Calculated properties

Compound; Space group; Method; Remark; Result
IrAsF6; R-3, no. 148; hybrid DFT (HSE06); -; "volume of the unit cell (hexagonal axes) 338.1 Å³; number of atoms in the cell 24"
TaW3CN3; Pmm2; r²SCAN-L; -; "volume of the unit cell 84.16 Å³; number of atoms in the cell 8; volume per atom 10.52 Å³"
defect chalcopyrite cadmium selenogallate; -; DFT (r2SCAN); -; "conventional cell volume 365.5 Å³; number of formula units Z 2"
stannite Cu2ZnGeTe4; -; r²SCAN+rVV10; -; unit cell volume (16 atoms) 428.2 Å³
DyCo2Si2; I4/mmm, no. 139; DFT (r2SCAN); -; "volume of the conventional unit cell (10 atoms) 143.9 Å³; volume per atom 14.39 Å³"
CaZnGe; F-43m, no. 216; hybrid DFT (HSE06); -; "unit cell volume 264.4 Å³; number of formula units Z 4"
BeAl2SiO6; Pnma, no. 62; r²SCAN+rVV10; -; "unit cell volume 318.8 Å³; number of formula units Z 4"
InGa4P4As; R3m, no. 160; hybrid DFT (HSE06); -; "unit cell volume (hexagonal axes, 30 atoms) 657.9 Å³; volume per atom 21.93 Å³"
C15 TiCo2; -; DFT (r2SCAN); -; "cell volume 299.0 Å³; number of atoms in the cell 24"
CsRbMg2Bi2; P4mm, no. 99; DFT (r2SCAN); -; "unit cell volume 225.0 Å³; number of formula units Z 1"
Sr2Au4SnSi3; P-4m2; DFT (r2SCAN); -; "volume of the conventional unit cell 212.1 Å³; number of atoms in the cell 10"
NiAs-type PtSn; P6_3/mmc, no. 194; DFT (r2SCAN); -; "unit cell volume (4 atoms) 81.38 Å³; volume per atom 20.35 Å³"
LiTa2NbO8; Cm, no. 8; DFT (r2SCAN); -; "unit cell volume 319.5 Å³; number of atoms in the cell 24; volume per atom 13.31 Å³"
CrFe5Pd2; I4/mmm, no. 139; rVV10; doubtful; "conventional cell volume (16 atoms) 202.9 Å³; volume per atom 12.68 Å³"
Cu2CoSe3; P321, no. 150; r²SCAN+rVV10; -; volume of the conventional unit cell (66 atoms) 1154 Å³
Ti3Te4S2; P1, no. 1; HSE06+D3(BJ); -; "unit cell volume 208.9 Å³; number of formula units Z 1; volume per atom 23.21 Å³"
ScTaFe4; F-43m, no. 216; DFT (r2SCAN); -; "unit cell volume 334.3 Å³; number of formula units Z 4"
Ca6GeSi2; Immm, no. 71; DFT (r2SCAN); -; "unit cell volume 1020 Å³; number of formula units Z 4"
Na2GeMoN4; I-4; hybrid DFT (HSE06); -; "conventional cell volume 226.4 Å³; number of atoms in the cell 16"
Sc2VAsO8; I-4m2, no. 119; DFT-PBEsol; -; cell volume (24 atoms) 278.4 Å³
Hf2Ge; I4/mcm; rev-vdW-DF2; -; "unit cell volume 232.2 Å³; number of formula units Z 4; volume per atom 19.35 Å³"
NaPt3B; P6/mmm, no. 191; LAK; -; conventional cell volume (10 atoms) 153.1 Å³
InBr3 (indium tribromide); C2/m, no. 12; SevenNet-l3i5+D3(BJ) (machine-learned potential); -; "unit cell volume 503.8 Å³; number of formula units Z 4; volume per atom 31.49 Å³"
Hf5NbS8; Pm; DFT (r2SCAN); -; "cell volume 299.9 Å³; number of formula units Z 1"
InAlB2P4; P3m1, no. 156; DFT (r2SCAN); -; "cell volume V 136.0 Å³; number of atoms in the cell 8"
IrCuAu; P4/nmm, no. 129; DFT (r2SCAN); -; "unit cell volume 87.00 Å³; number of formula units Z 2"
CaZnOTe; P6_3mc, no. 186; DFT-PBEsol; -; "volume of the unit cell 167.6 Å³; number of formula units Z 2; volume per atom 20.95 Å³"
La3Cu2Ga4; Cm, no. 8; DFT (r2SCAN); -; "conventional cell volume (36 atoms) 788.4 Å³; volume per atom 21.90 Å³"
Mg2MnGa2V3O2(PO4)4(OH)F; Pm, no. 6; r²SCAN+U; -; conventional cell volume (33 atoms) 400.3 Å³
MgMnCuPt; F-43m; r²SCAN+rVV10; not the ground state; "cell volume 233.0 Å³; number of atoms in the cell 16"
Ag2MnSb2S6; C2/m, no. 12; DFT (r2SCAN); -; unit cell volume (22 atoms) 463.5 Å³
ZrTi5N4; C2/m, no. 12; DFT (r2SCAN); -; "unit cell volume 238.0 Å³; number of formula units Z 2"